{"compound": "Cu3Se2", "space_group": "P-421m", "method": "r2SCAN", "fraction of incident solar radiation absorbed by a flat surface [%]": 66, "intermediate principal plasma energy normalized to the largest": 1}
{"compound": "LuS3", "space_group": "#63", "method": "r2SCAN+rVV10", "fraction of incident solar radiation absorbed by a flat surface [%]": 35, "plasmonic quality factor −ε_1/ε_2 at 633 nm": 3.68, "power reflection coefficient at 633 nm [%]": 68}
{"compound": "beta-LiPb", "space_group": "Pm-3m", "method": "r2SCAN+rVV10", "fraction of incident solar radiation absorbed by a flat surface [%]": 5, "plasmonic quality factor −ε_1/ε_2 at 532 nm": 12.32, "power reflection coefficient at 532 nm [%]": 96, "daylight transmittance at a film thickness of 10 nm [%]": 42, "absolute reflectance anisotropy between polarizations at 532 nm [points]": 0, "intermediate principal plasma energy normalized to the largest": 1}
{"compound": "NbPd2", "space_group": "#71", "method": "r2SCAN+rVV10", "fraction of incident solar radiation absorbed by a flat surface [%]": 40, "plasmonic quality factor −ε_1/ε_2 at 633 nm": 0.00, "power reflection coefficient at 633 nm [%]": 56, "daylight transmittance at a film thickness of 10 nm [%]": 20, "absolute reflectance anisotropy between polarizations at 633 nm [points]": 11, "average interband ε_2 from 800 to 2500 nm": 25.9}
{"compound": "RbLi4Sb4", "space_group": "#71", "method": "r2SCAN+rVV10", "fraction of incident solar radiation absorbed by a flat surface [%]": 44, "plasmonic quality factor −ε_1/ε_2 at 555 nm": 2.41, "power reflection coefficient at 555 nm [%]": 40, "absolute reflectance anisotropy between polarizations at 555 nm [points]": 84}
{"compound": "Pt6ZnGa8Ge3", "space_group": "#115", "method": "r2SCAN", "fraction of incident solar radiation absorbed by a flat surface [%]": 27, "plasmonic quality factor −ε_1/ε_2 at 633 nm": 1.35, "power reflection coefficient at 633 nm [%]": 74, "daylight transmittance at a film thickness of 10 nm [%]": 41, "absolute reflectance anisotropy between polarizations at 633 nm [points]": 3, "intermediate principal plasma energy normalized to the largest": 1}
{"compound": "PdSn4", "space_group": "#229", "method": "r2SCAN", "fraction of incident solar radiation absorbed by a flat surface [%]": 16, "plasmonic quality factor −ε_1/ε_2 at 532 nm": 1.61, "power reflection coefficient at 532 nm [%]": 78, "daylight transmittance at a film thickness of 10 nm [%]": 29, "absolute reflectance anisotropy between polarizations at 532 nm [points]": 0, "intermediate principal plasma energy normalized to the largest": 1}
{"compound": "Tl5O2", "space_group": "P-3m1", "method": "r2SCAN", "fraction of incident solar radiation absorbed by a flat surface [%]": 58, "plasmonic quality factor −ε_1/ε_2 at 633 nm": 0.00, "power reflection coefficient at 633 nm [%]": 31, "daylight transmittance at a film thickness of 10 nm [%]": 38}
{"compound": "LuPdIn", "space_group": "P-62m", "method": "r2SCAN", "fraction of incident solar radiation absorbed by a flat surface [%]": 43, "plasmonic quality factor −ε_1/ε_2 at 633 nm": 0.12, "power reflection coefficient at 633 nm [%]": 54, "daylight transmittance at a film thickness of 10 nm [%]": 27, "absolute reflectance anisotropy between polarizations at 633 nm [points]": 6, "average interband ε_2 from 800 to 2500 nm": 28.0}
{"compound": "Mg7Pt8Zn2Ge8", "space_group": "#160", "method": "r2SCAN", "fraction of incident solar radiation absorbed by a flat surface [%]": 30, "plasmonic quality factor −ε_1/ε_2 at 633 nm": 1.47, "power reflection coefficient at 633 nm [%]": 73, "daylight transmittance at a film thickness of 10 nm [%]": 51, "absolute reflectance anisotropy between polarizations at 633 nm [points]": 5, "intermediate principal plasma energy normalized to the largest": 1}
{"compound": "monoclinic Nb6C5", "space_group": "#12", "method": "r2SCAN", "fraction of incident solar radiation absorbed by a flat surface [%]": 40, "plasmonic quality factor −ε_1/ε_2 at 633 nm": 0.10, "power reflection coefficient at 633 nm [%]": 60, "absolute reflectance anisotropy between polarizations at 633 nm [points]": 3, "intermediate principal plasma energy normalized to the largest": 0.92}
{"compound": "LiSn", "space_group": "#221", "method": "r2SCAN", "fraction of incident solar radiation absorbed by a flat surface [%]": 9, "plasmonic quality factor −ε_1/ε_2 at 800 nm": 4.45, "power reflection coefficient at 800 nm [%]": 94, "daylight transmittance at a film thickness of 10 nm [%]": 35, "absolute reflectance anisotropy between polarizations at 800 nm [points]": 0, "intermediate principal plasma energy normalized to the largest": 1}
{"compound": "PdAuTe4", "space_group": "#10", "method": "r2SCAN+rVV10", "fraction of incident solar radiation absorbed by a flat surface [%]": 30, "plasmonic quality factor −ε_1/ε_2 at 300 nm": 0.38, "intermediate principal plasma energy normalized to the largest": 0.95}
{"compound": "BaCu2Zn3", "space_group": "#191", "method": "r2SCAN", "fraction of incident solar radiation absorbed by a flat surface [%]": 28, "plasmonic quality factor −ε_1/ε_2 at 633 nm": 0.78, "power reflection coefficient at 633 nm [%]": 68, "daylight transmittance at a film thickness of 10 nm [%]": 30}
{"compound": "Y2Au2Tl", "space_group": "P4/mbm", "method": "r2SCAN", "fraction of incident solar radiation absorbed by a flat surface [%]": 37, "plasmonic quality factor −ε_1/ε_2 at 300 nm": 0.52, "power reflection coefficient at 300 nm [%]": 49, "daylight transmittance at a film thickness of 10 nm [%]": 28, "absolute reflectance anisotropy between polarizations at 300 nm [points]": 8}
{"compound": "Rh2HfAl", "space_group": "Fm-3m", "method": "r2SCAN", "fraction of incident solar radiation absorbed by a flat surface [%]": 53, "plasmonic quality factor −ε_1/ε_2 at 633 nm": 0.00, "power reflection coefficient at 633 nm [%]": 48, "daylight transmittance at a film thickness of 10 nm [%]": 38, "absolute reflectance anisotropy between polarizations at 633 nm [points]": 0, "intermediate principal plasma energy normalized to the largest": 1}